First-principles data

r2SCAN with HSE06 band edges run on stannite Cu₂HgGeS₄ [No. 121], Ge-on-Cu antisite, in the growth that favours it most (remark: further charges may be stable) finished: formation energy E_f of the defect with charge +3 for a Fermi level at the top of the valence band = 0.36 eV, formation energy E_f of the defect with charge +2 for a Fermi level at the top of the valence band = 0.68 eV, formation energy E_f of the defect with charge +1 for a Fermi level at the top of the valence band = 1.01 eV, formation energy E_f of the defect with charge 0 for a Fermi level at the top of the valence band = 2.09 eV
r2SCAN with HSE06 band edges run on calcium scandium sulfide (CaSc₂S₄) [No. 62], F atom occupying a S lattice site, site 4c at 0.47 0.25 0.28, in the growth that favours it most finished: formation energy E_f of the defect with charge +1 for a Fermi level at the top of the valence band = -1.05 eV, formation energy E_f of the defect with charge 0 for a Fermi level at the top of the valence band = 1.19 eV
r2SCAN+rVV10 with HSE06 band edges run on yttrium gold sulfide (YAuS₂) [No. 166], S vacancy defect, in the growth that favours it most finished: formation energy E_f of the defect with charge +2 for a Fermi level at the top of the valence band = 1.31 eV, formation energy E_f of the defect with charge 0 for a Fermi level at the top of the valence band = 2.31 eV
r2SCAN with HSE06 band edges run on CaWO₄ (calcium wolframate) [No. 88], N atom occupying an O lattice site, in the growth that favours it most finished: formation energy E_f of the defect with charge +3 for a Fermi level at the top of the valence band = -1.43 eV, formation energy E_f of the defect with charge +2 for a Fermi level at the top of the valence band = -0.60 eV, formation energy E_f of the defect with charge +1 for a Fermi level at the top of the valence band = 0.93 eV, formation energy E_f of the defect with charge 0 for a Fermi level at the top of the valence band = 2.65 eV, formation energy E_f of the defect with charge -1 for a Fermi level at the top of the valence band = 4.93 eV
r2SCAN with HSE06 band edges run on scandium gallium oxide (Sc₃GaO₆) [No. 148], Sm atom occupying a Sc lattice site, in the growth that favours it most finished: formation energy E_f of the defect with charge 0 for a Fermi level at the top of the valence band = 1.20 eV
r2SCAN+rVV10 with HSE06 band edges run on BaSe₂ (barium diselenide) [No. 15], Cl atom occupying a Se lattice site, in the growth that favours it most finished: formation energy E_f of the defect with charge +1 for a Fermi level at the top of the valence band = 0.24 eV, formation energy E_f of the defect with charge -1 for a Fermi level at the top of the valence band = 1.48 eV
r2SCAN with HSE06 band edges run on sulvanite-type copper tantalum sulfide [No. 215], native S interstitial, in the growth that favours it most finished: formation energy E_f of the defect with charge +2 for a Fermi level at the top of the valence band = 1.43 eV, formation energy E_f of the defect with charge +1 for a Fermi level at the top of the valence band = 0.71 eV, formation energy E_f of the defect with charge 0 for a Fermi level at the top of the valence band = 1.33 eV, formation energy E_f of the defect with charge -1 for a Fermi level at the top of the valence band = 4.38 eV, formation energy E_f of the defect with charge -2 for a Fermi level at the top of the valence band = 6.96 eV
r2SCAN+rVV10 with HSE06 band edges run on barium indium selenide (BaIn₂Se₄) [No. 70], Se vacancy defect, site 32h at 0.0 0.25 0.66, in the growth that favours it most (remark: further charges may be stable) finished: formation energy E_f of the defect with charge +2 for a Fermi level at the top of the valence band = -0.88 eV, formation energy E_f of the defect with charge +1 for a Fermi level at the top of the valence band = 0.56 eV, formation energy E_f of the defect with charge 0 for a Fermi level at the top of the valence band = 1.40 eV, formation energy E_f of the defect with charge -1 for a Fermi level at the top of the valence band = 3.71 eV, formation energy E_f of the defect with charge -2 for a Fermi level at the top of the valence band = 6.30 eV
r2SCAN with HSE06 band edges run on Sr₇GeN₆ [No. 60], N vacancy defect, site 8d at 0.04 0.4 0.36, in equilibrium with the phases into which the crystal would decompose (remark: further charges may be stable) finished: formation energy E_f of the defect with charge +3 for a Fermi level at the top of the valence band = -2.17 eV, formation energy E_f of the defect with charge +2 for a Fermi level at the top of the valence band = -1.65 eV, formation energy E_f of the defect with charge +1 for a Fermi level at the top of the valence band = -0.76 eV, formation energy E_f of the defect with charge 0 for a Fermi level at the top of the valence band = 1.39 eV
r2SCAN+rVV10 with HSE06 band edges run on Zn3BeTe4 [I-42m], Te vacancy, in the growth that favours it most (remark: further charges may be stable) finished: formation energy E_f of the defect with charge +2 for a Fermi level at the top of the valence band = 0.99 eV, formation energy E_f of the defect with charge +1 for a Fermi level at the top of the valence band = 2.17 eV, formation energy E_f of the defect with charge 0 for a Fermi level at the top of the valence band = 2.53 eV, formation energy E_f of the defect with charge -1 for a Fermi level at the top of the valence band = 4.21 eV, formation energy E_f of the defect with charge -2 for a Fermi level at the top of the valence band = 5.80 eV
r2SCAN with HSE06 band edges run on Ba2HfO4 [I4/mmm], K on Ba's site, in the growth that favours it most finished: formation energy E_f of the defect with charge +1 for a Fermi level at the top of the valence band = 0.95 eV, formation energy E_f of the defect with charge 0 for a Fermi level at the top of the valence band = 1.02 eV, formation energy E_f of the defect with charge -1 for a Fermi level at the top of the valence band = 1.83 eV
r2SCAN+rVV10 with HSE06 band edges run on ottemannite Sn2S3 [Pnma], N on S's site, site 4c at 0.02 0.25 0.39, in the growth that favours it most finished: formation energy E_f of the defect with charge +1 for a Fermi level at the top of the valence band = 2.56 eV, formation energy E_f of the defect with charge 0 for a Fermi level at the top of the valence band = 2.60 eV, formation energy E_f of the defect with charge -1 for a Fermi level at the top of the valence band = 2.99 eV
r2SCAN+rVV10 with HSE06 band edges run on PtTeSe₄ [No. 12], Pt-on-Te antisite, in the growth that favours it most finished: formation energy E_f of the defect with charge 0 for a Fermi level at the top of the valence band = -0.09 eV
r2SCAN+rVV10 with HSE06 band edges run on cesium lithium scandium chloride (Cs₂LiScCl₆) [No. 166], Zr atom occupying a Sc lattice site, site 3b at 0 0 0.5, in the growth that favours it most (remark: further charges may be stable) finished: formation energy E_f of the defect with charge +1 for a Fermi level at the top of the valence band = -3.82 eV, formation energy E_f of the defect with charge 0 for a Fermi level at the top of the valence band = 0.20 eV
r2SCAN with HSE06 band edges run on BiInO₃ (bismuth indate) [No. 33], O vacancy defect, site 4a at 0.17 0.16 0.23, in the growth that favours it most (remark: further charges may be stable) finished: formation energy E_f of the defect with charge +2 for a Fermi level at the top of the valence band = -2.54 eV, formation energy E_f of the defect with charge +1 for a Fermi level at the top of the valence band = -0.08 eV, formation energy E_f of the defect with charge 0 for a Fermi level at the top of the valence band = 2.13 eV
r2SCAN+rVV10 with HSE06 band edges run on bismuth indium sulfide (BiInS₃) [No. 11], In-on-Bi antisite, in the growth that favours it most (remark: further charges may be stable) finished: formation energy E_f of the defect with charge 0 for a Fermi level at the top of the valence band = 0.16 eV, formation energy E_f of the defect with charge -1 for a Fermi level at the top of the valence band = 2.22 eV, formation energy E_f of the defect with charge -2 for a Fermi level at the top of the valence band = 4.29 eV